Computed values

| formula | space group | theory | result |
|---|---|---|---|
| monoclinic V3O7 (trivanadium heptaoxide) | C2/c, #15 | r2SCAN+U | one-dimensional r.m.s. amplitude of vibration of vanadium atoms at 298 K 0.070 angstrom; one-dimensional r.m.s. amplitude of vibration of oxygen atoms at 298 K 0.101 angstrom |
| rhombohedral ZrTi2Ni9 | R-3m, #166 | r2SCAN meta-GGA | one-dimensional r.m.s. amplitude of vibration of zirconium atoms at 298 K 0.060 angstrom; one-dimensional r.m.s. amplitude of vibration of titanium atoms at 298 K 0.068 angstrom; one-dimensional r.m.s. amplitude of vibration of nickel atoms at 298 K 0.067 angstrom |
| xenotime yttrium(III) phosphate | I41/amd, #141 | r2SCAN meta-GGA | one-dimensional r.m.s. amplitude of vibration of yttrium atoms at 298 K 0.062 angstrom; one-dimensional r.m.s. amplitude of vibration of phosphorus atoms at 298 K 0.060 angstrom; one-dimensional r.m.s. amplitude of vibration of oxygen atoms at 298 K 0.082 angstrom |
| In2GaAs3 | I-4m2 | r2SCAN+rVV10 | one-dimensional r.m.s. amplitude of vibration of indium atoms at 298 K 0.107 angstrom; one-dimensional r.m.s. amplitude of vibration of gallium atoms at 298 K 0.100 angstrom; one-dimensional r.m.s. amplitude of vibration of arsenic atoms at 298 K 0.096 angstrom |
| tetragonal Ti4TaC5 | I4/m, #87 | r2SCAN meta-GGA | one-dimensional r.m.s. amplitude of vibration of titanium atoms at 298 K 0.051 angstrom; one-dimensional r.m.s. amplitude of vibration of tantalum atoms at 298 K 0.046 angstrom; one-dimensional r.m.s. amplitude of vibration of carbon atoms at 298 K 0.056 angstrom |
| MgHgSi2As4 | I-4 | r2SCAN meta-GGA | one-dimensional r.m.s. amplitude of vibration of magnesium atoms at 298 K 0.119 angstrom; one-dimensional r.m.s. amplitude of vibration of mercury atoms at 298 K 0.141 angstrom; one-dimensional r.m.s. amplitude of vibration of silicon atoms at 298 K 0.091 angstrom; one-dimensional r.m.s. amplitude of vibration of arsenic atoms at 298 K 0.098 angstrom |
| orthorhombic YbCoGe2 | Cmcm, #63 | r2SCAN meta-GGA | one-dimensional r.m.s. amplitude of vibration of ytterbium atoms at 298 K 0.092 angstrom; one-dimensional r.m.s. amplitude of vibration of cobalt atoms at 298 K 0.094 angstrom; one-dimensional r.m.s. amplitude of vibration of germanium atoms at 298 K 0.096 angstrom |
| monoclinic CH4LiN3 (lithium guanidinate) | P21/c, #14 | r2SCAN+rVV10 | one-dimensional r.m.s. amplitude of vibration of lithium atoms at 298 K 0.128 angstrom; one-dimensional r.m.s. amplitude of vibration of carbon atoms at 298 K 0.104 angstrom; one-dimensional r.m.s. amplitude of vibration of nitrogen atoms at 298 K 0.122 angstrom; one-dimensional r.m.s. amplitude of vibration of hydrogen atoms at 298 K 0.173 angstrom |
| CsGdHgSe3 | Cmcm | r2SCAN+rVV10 | one-dimensional r.m.s. amplitude of vibration of cesium atoms at 298 K 0.154 angstrom; one-dimensional r.m.s. amplitude of vibration of gadolinium atoms at 298 K 0.107 angstrom; one-dimensional r.m.s. amplitude of vibration of mercury atoms at 298 K 0.140 angstrom; one-dimensional r.m.s. amplitude of vibration of selenium atoms at 298 K 0.112 angstrom |
| AuInTe2 | I-42m | r2SCAN+rVV10 | one-dimensional r.m.s. amplitude of vibration of gold atoms at 298 K 0.163 angstrom; one-dimensional r.m.s. amplitude of vibration of indium atoms at 298 K 0.160 angstrom; one-dimensional r.m.s. amplitude of vibration of tellurium atoms at 298 K 0.150 angstrom |
| orthorhombic HoSeF | Pnma, #62 | r2SCAN meta-GGA | one-dimensional r.m.s. amplitude of vibration of holmium atoms at 298 K 0.094 angstrom; one-dimensional r.m.s. amplitude of vibration of selenium atoms at 298 K 0.099 angstrom; one-dimensional r.m.s. amplitude of vibration of fluorine atoms at 298 K 0.125 angstrom |
| SnSe3 | P21/m | r2SCAN+rVV10 | one-dimensional r.m.s. amplitude of vibration of tin atoms at 298 K 0.127 angstrom; one-dimensional r.m.s. amplitude of vibration of selenium atoms at 298 K 0.145 angstrom |
| rhombohedral ordered In0.5Al0.5F3 | R-3, #148 | r2SCAN meta-GGA | one-dimensional r.m.s. amplitude of vibration of indium atoms at 298 K 0.079 angstrom; one-dimensional r.m.s. amplitude of vibration of aluminum atoms at 298 K 0.079 angstrom; one-dimensional r.m.s. amplitude of vibration of fluorine atoms at 298 K 0.108 angstrom |
| Sc2GaVO6 | R3 | r2SCAN+U | one-dimensional r.m.s. amplitude of vibration of scandium atoms at 298 K 0.066 angstrom; one-dimensional r.m.s. amplitude of vibration of gallium atoms at 298 K 0.065 angstrom; one-dimensional r.m.s. amplitude of vibration of vanadium atoms at 298 K 0.061 angstrom; one-dimensional r.m.s. amplitude of vibration of oxygen atoms at 298 K 0.074 angstrom |
| Ca2RhSnO6 | P21/c | r2SCAN meta-GGA | one-dimensional r.m.s. amplitude of vibration of calcium atoms at 298 K 0.080 angstrom; one-dimensional r.m.s. amplitude of vibration of rhodium atoms at 298 K 0.051 angstrom; one-dimensional r.m.s. amplitude of vibration of tin atoms at 298 K 0.056 angstrom; one-dimensional r.m.s. amplitude of vibration of oxygen atoms at 298 K 0.080 angstrom |
| monoclinic Gd2TiO5 | P21/c, #14 | r2SCAN meta-GGA | one-dimensional r.m.s. amplitude of vibration of gadolinium atoms at 298 K 0.071 angstrom; one-dimensional r.m.s. amplitude of vibration of titanium atoms at 298 K 0.070 angstrom; one-dimensional r.m.s. amplitude of vibration of oxygen atoms at 298 K 0.092 angstrom |
| tetragonal Hf2FePtSb2 | I-42d, #122 | r2SCAN meta-GGA | one-dimensional r.m.s. amplitude of vibration of hafnium atoms at 298 K 0.062 angstrom; one-dimensional r.m.s. amplitude of vibration of iron atoms at 298 K 0.062 angstrom; one-dimensional r.m.s. amplitude of vibration of platinum atoms at 298 K 0.062 angstrom; one-dimensional r.m.s. amplitude of vibration of antimony atoms at 298 K 0.063 angstrom |
| In7GaP8 | F-43m | r2SCAN+rVV10 | one-dimensional r.m.s. amplitude of vibration of indium atoms at 298 K 0.101 angstrom; one-dimensional r.m.s. amplitude of vibration of gallium atoms at 298 K 0.096 angstrom; one-dimensional r.m.s. amplitude of vibration of phosphorus atoms at 298 K 0.094 angstrom |
| orthorhombic ordered Hg0.25Zn0.75Te | Pmn21, #31 | r2SCAN+rVV10 | one-dimensional r.m.s. amplitude of vibration of mercury atoms at 298 K 0.157 angstrom; one-dimensional r.m.s. amplitude of vibration of zinc atoms at 298 K 0.130 angstrom; one-dimensional r.m.s. amplitude of vibration of tellurium atoms at 298 K 0.114 angstrom |
| LaZrO2N | Pnma | r2SCAN meta-GGA | one-dimensional r.m.s. amplitude of vibration of lanthanum atoms at 298 K 0.082 angstrom; one-dimensional r.m.s. amplitude of vibration of zirconium atoms at 298 K 0.061 angstrom; one-dimensional r.m.s. amplitude of vibration of oxygen atoms at 298 K 0.089 angstrom; one-dimensional r.m.s. amplitude of vibration of nitrogen atoms at 298 K 0.089 angstrom |
| monoclinic Cu3PSe3S | Cm, #8 | r2SCAN meta-GGA | one-dimensional r.m.s. amplitude of vibration of copper atoms at 298 K 0.128 angstrom; one-dimensional r.m.s. amplitude of vibration of phosphorus atoms at 298 K 0.086 angstrom; one-dimensional r.m.s. amplitude of vibration of selenium atoms at 298 K 0.097 angstrom; one-dimensional r.m.s. amplitude of vibration of sulfur atoms at 298 K 0.097 angstrom |
| Ca3Ru2O7 | Cmc21 | r2SCAN meta-GGA | one-dimensional r.m.s. amplitude of vibration of calcium atoms at 298 K 0.084 angstrom; one-dimensional r.m.s. amplitude of vibration of ruthenium atoms at 298 K 0.055 angstrom; one-dimensional r.m.s. amplitude of vibration of oxygen atoms at 298 K 0.084 angstrom |
| orthorhombic distrontium germanide | - | r2SCAN meta-GGA | one-dimensional r.m.s. amplitude of vibration of strontium atoms at 298 K 0.128 angstrom; one-dimensional r.m.s. amplitude of vibration of germanium atoms at 298 K 0.118 angstrom |
| kermesite (antimony oxysulfide) | - | r2SCAN+rVV10 | one-dimensional r.m.s. amplitude of vibration of antimony atoms at 298 K 0.115 angstrom; one-dimensional r.m.s. amplitude of vibration of oxygen atoms at 298 K 0.122 angstrom; one-dimensional r.m.s. amplitude of vibration of sulfur atoms at 298 K 0.118 angstrom |
| cubic Sr3Ir4Ga4 | I-43m, #217 | r2SCAN meta-GGA | one-dimensional r.m.s. amplitude of vibration of strontium atoms at 298 K 0.118 angstrom; one-dimensional r.m.s. amplitude of vibration of iridium atoms at 298 K 0.071 angstrom; one-dimensional r.m.s. amplitude of vibration of gallium atoms at 298 K 0.090 angstrom |
| hexagonal Zr5Ga3 | P63/mcm, #193 | r2SCAN meta-GGA | one-dimensional r.m.s. amplitude of vibration of zirconium atoms at 298 K 0.079 angstrom; one-dimensional r.m.s. amplitude of vibration of gallium atoms at 298 K 0.085 angstrom |
| monoclinic LaMoO4 | C2/c, #15 | r2SCAN+U | one-dimensional r.m.s. amplitude of vibration of lanthanum atoms at 298 K 0.072 angstrom; one-dimensional r.m.s. amplitude of vibration of molybdenum atoms at 298 K 0.066 angstrom; one-dimensional r.m.s. amplitude of vibration of oxygen atoms at 298 K 0.089 angstrom |
| tetragonal MnAl2Te4 | I-42m, #121 | r2SCAN+rVV10 | one-dimensional r.m.s. amplitude of vibration of manganese atoms at 298 K 0.129 angstrom; one-dimensional r.m.s. amplitude of vibration of aluminum atoms at 298 K 0.117 angstrom; one-dimensional r.m.s. amplitude of vibration of tellurium atoms at 298 K 0.116 angstrom |
| trigonal BaMg2P2 | P-3m1, #164 | r2SCAN+rVV10 | one-dimensional r.m.s. amplitude of vibration of barium atoms at 298 K 0.091 angstrom; one-dimensional r.m.s. amplitude of vibration of magnesium atoms at 298 K 0.094 angstrom; one-dimensional r.m.s. amplitude of vibration of phosphorus atoms at 298 K 0.084 angstrom |